DFT results

Formula; Space group; Case; Theory; Remark; Result
CaZnGa2Al; I-4m2; +3% biaxial strain parallel to (001); LDA; -; DOS near E_F (about ±0.2 eV) 0.266 states/eV per atom
La6CoRuIn2; Fm-3m; -; r2SCAN; -; "imaginary part of the interband dielectric function at 0.5 eV 51; imaginary part of the interband dielectric function at 0.75 eV 60; imaginary part of the interband dielectric function at 1 eV 48; imaginary part of the interband dielectric function at 1.25 eV 21; imaginary part of the interband dielectric function at 1.5 eV 21; imaginary part of the interband dielectric function at 2 eV 16"
YV2Si2; I4/mmm; -; r2SCAN; -; "orbital-resolved DOS at E_F for Y 4d (eV⁻¹ per Y atom) 0.41; orbital-resolved DOS at E_F for V 3d (eV⁻¹ per V atom) 0.62; orbital-resolved DOS at E_F for Si 3p (eV⁻¹ per Si atom) 0.062"
amorphous SiO2/largely crystalline HfO2 with an oxide layer of 75% Sr and 25% Ca; -; -; r2SCAN; a learned potential made the glass; "threshold voltage shift ΔV_th -1.085 V; Δt (thickness added to the stack) 2.393 Å; formation energy E_f per cation (crystalline oxide reference) -1.032 eV"